With DFT-r2SCAN, we obtain for monoclinic Th₂BeSiC in P2₁/m an ε″ (interband, 0.5 eV) of 42, an ε″ (interband, 0.75 eV) of 43, an ε″ (interband, 1 eV) of 32, an ε″ (interband, 1.25 eV) of 23, an ε″ (interband, 1.5 eV) of 19 and an ε″ (interband, 2 eV) of 16. Calculations on the (001) surface of Pd3Pb3Bi4 in I422 with r²SCAN+rVV10 yield a surface energy of 0.61 J/m2. With DFT-r2SCAN, we obtain for tetragonal CaYPt₄Si₄(101) surface in P4mm (top layer Ca (out of CaY), then PtSi) an electron work function of 3.29 eV. Calculations on rhombohedral UHTe₂ in R3m with r²SCAN+rVV10 shifted to the HSE06 gap yield a calculated absorption onset energy minus bandgap of 0.01 eV, a lowest photon energy with direct absorption coefficient α_dir ≥ 10 μm⁻¹ of 0.88 eV, a 589 nm absorption coefficient due to k-conserving transitions of 39 per μm and an ideal PCE at 0.5 μm absorber thickness (direct transitions only) of 27.4 %. Calculations on YGa₂(0001) [P6/mmm] grown on Sb(0001) [R-3m], coincidence cell 2 with r²SCAN+rVV10 yield a work per unit area to separate the interface into two free surfaces of 1.79 J/m2, a minimum interfacial distance of 3.15 Å and a CPD of -0.999 eV. With r²SCAN with HSE06 band edges, we obtain for a substitutional nitrogen impurity at the oxygen site (NO) in tetragonal Sr₂TiO₃F₂ in P4/nmm (Wyckoff 4f, x = 0.75, y = 0.25, z = 0.29) (remark: further charges may be stable) a charge-state transition level (-/0) referenced to the VBM of 1.84 eV and a charge-state transition level (-/0) under the CBM of 2.12 eV. With r²SCAN+rVV10, we obtain for tetragonal ordered ZnTe₀.₅Se₀.₅ in I-42d an electron band mass of 0.12 m_e. Calculations on KCu(HSeO3)2Br in P2/c with DFT-r2SCAN yield a total magnetic moment per atom of 0.00 μ_B/atom. Calculations on glassy As₅₀Te₄₀Se₁₀ (at.%) with r²SCAN+rVV10 (remark: a learned potential made the glass; this method failed its lab check; its conductivities tend to be low) yield a κ_AF(600 K) of 0.140 W/(m K). With HSE06+SOC, we obtain for hole carriers in cubic ordered ZnSe₀.₂₅S₀.₇₅ in P-43m a largest ratio of power factor to scattering time at 300 K of 12 ×10¹⁰ W/(m K² s), a largest ratio of power factor to scattering time at 600 K of 41 ×10¹⁰ W/(m K² s) and a largest ratio of power factor to scattering time at 900 K of 76 ×10¹⁰ W/(m K² s). With r²SCAN+rVV10, we obtain for monoclinic KInP₂S₇ in C2 a ΔE_f of -0.64 eV/atom. Calculations on hole carriers in orthorhombic K₂NaAlP₂ in Ibam with HSE06+SOC yield a largest ratio of power factor to scattering time at 300 K of 9.4 ×10¹⁰ W/(m K² s), a largest ratio of power factor to scattering time at 600 K of 20 ×10¹⁰ W/(m K² s) and a largest ratio of power factor to scattering time at 900 K of 30 ×10¹⁰ W/(m K² s). Calculations on rhombohedral Sc₅In₂ in R-3m with DFT-r2SCAN yield a Drude plasma frequency of 1.94 eV, a root-mean-square Fermi velocity of 2.11 ×10⁵ m/s, a ρ_0λ product of 29.7 ×10⁻¹⁶ Ω m², a plasma frequency along the direction where it is lowest of 1.54 eV, a plasma frequency along the direction where it is highest of 2.12 eV and a ρλ product along the best axis of 25.3 ×10⁻¹⁶ Ω m². Calculations on monoclinic LaCuMgFeO₆ in Pc with DFT-r2SCAN yield a shortest Fe–O bond length of 1.81 Å, a shortest Cu–O bond length of 1.91 Å, a shortest Mg–O bond length of 2.09 Å and a shortest La–O bond length of 2.32 Å. Calculations on triclinic Li₄Mn₃O₇ in P-1 with r²SCAN+U yield an average partial charge on lithium by Bader partitioning of 0.90 e, an average partial charge on manganese by Bader partitioning of 1.84 e and an average partial charge on oxygen by Bader partitioning of -1.31 e. Calculations on orthorhombic HfTa₄Nb₂ in Ama2 with DFT-r2SCAN yield an ε″ (interband, 3 eV) of 18 and an ε″ (interband, 5 eV) of 12.